First-principles data

1. Ga$_2$CuRbBr$_8$ (P$\bar{3}$): r²SCAN+rVV10 ΔH$_f$ -1.04 eV/atom
2. Ta4RhNi (I422): SOGGA11 ΔH$_f$ -0.32 eV/atom
3. InCuHf (Immm): BLYP (remark: doubtful: it includes the strain energy of another functional's geometry) ΔH$_f$ 0.01 eV/atom
4. Sn$_2$GeS$_2$Se$_4$ (P3m1): DFT (LDA) (remark: doubtful: it includes the strain energy of another functional's geometry) ΔH$_f$ -0.28 eV/atom
5. NbS2 (R-3m): r²SCAN+rVV10 ΔH$_f$ -1.18 eV/atom; vs expt.: NbS2 (phase not stated): formation enthalpy -356 kJ/mol (298.15 K)
6. CdZn4S5 (Cmc21): DFT (r2SCAN) ΔH$_f$ -0.94 eV/atom
7. ScBN$_2$ (P2/m): PET-OMat-S (machine-learned potential) ΔH$_f$ -0.50 eV/atom
8. Zn$_{11}$PdMg (C2/m): DFT (r2SCAN) ΔH$_f$ -0.12 eV/atom
9. YNi2Al10 (Cmcm): DFT (r2SCAN) ΔH$_f$ -0.35 eV/atom
10. ZnAlSbS (R3m): DFT (r2SCAN) ΔH$_f$ -0.54 eV/atom
11. CaGe$_2$Al$_2$ (P4/nmm): hybrid DFT (HSE06) ΔH$_f$ -0.24 eV/atom
12. mercuric bromide (P3m1): optB88-vdW ΔH$_f$ -0.67 eV/atom; vs expt.: HgBr2 (Cmc21): formation enthalpy -40.5 kcal/mol (298 K)
13. AlZn$_6$Ag$_2$ (C2/c): DFT (r2SCAN) ΔH$_f$ 0.02 eV/atom
14. ordered W$_{0.75}$Mo$_{0.25}$Ta$_2$ (Immm): SG4 ΔH$_f$ -0.07 eV/atom
15. skippenite (Bi$_2$TeSe$_2$): HSE06+D3 ΔH$_f$ -0.34 eV/atom; vs expt.: formation enthalpy -128 kJ/mol
16. ScMg2HfPd4 (R-3m): DFT (r2SCAN) ΔH$_f$ -0.77 eV/atom